DFT results

The point defect Pt<sub>Pd</sub> (12-fold site) in HfPd<sub>5</sub>Al (P4/mmm, no. 123) (substituted fraction x = 1/20) was studied in PET-MAD-S 1.6 (machine-learned potential), where its substitution energy E<sub>sub</sub> equals -0.41 eV. 119Sn Mössbauer spectroscopy of Ti<sub>4</sub>Rh<sub>15</sub>Sn (P4/mmm, no. 123) was studied in r2SCAN, where its Sn isomer shift relative to CaSnO<sub>3</sub> or SnO<sub>2</sub> equals 1.50 mm/s, its quadrupole splitting ΔE<sub>Q</sub> of Sn equals -0.25 mm/s, its tin electric field gradient (V<sub>zz</sub>) equals 3.03 ×10²¹ V/m² and its asymmetry parameter of the electric field gradient at Sn equals 0.00. tungsten digermanide (I4/mmm, no. 139) was studied in r2SCAN (remark: metallic, and in good metals electrons carry most of the heat), where its electronic thermal conductivity LσT at 300 K (Wiedemann–Franz) equals 27 W/(m·K), its ratio of bulk to shear moduli (K/G) equals 1.23, its longitudinal wave speed c<sub>L</sub> equals 5.75 km/s, its transverse elastic wave velocity v<sub>t</sub> equals 3.59 km/s, its mean sound velocity v<sub>m</sub> equals 3.96 km/s, its T<sub>D</sub> equals 477 K and its minimal lattice thermal conductivity (k<sub>min</sub>) equals 1.2 W/(m·K). InGa<sub>5</sub>NP<sub>4</sub>As (R3, no. 146) was studied in MACE-MPA-0+D3(BJ) (machine-learned potential), where its formation enthalpy equals -0.30 eV/atom.